Simulation summary

crystal; space group; case; method; remark; defect formation energy at mid-gap [eV]
Se8 Sn2 Zr3; C2/m, #12; vacant Zr site, site 2a at 0 0 0, in the growth that favours it most; r2SCAN+rVV10 with HSE06 band edges; further charges may be stable; 0.67